strontium polonide (SrPo) in Fm-3m
functional: r²SCAN
strain at the best match to 4H-SiC(0001) that keeps its symmetry: 9.9 %
smallest cell that fits 4H-SiC(0001) within 2%: 230 Å²
strain at the best simple match to 4H-SiC(0001) that keeps its symmetry: 9.9 %
strain at the best simple match to 4H-SiC(0001): 9.9 %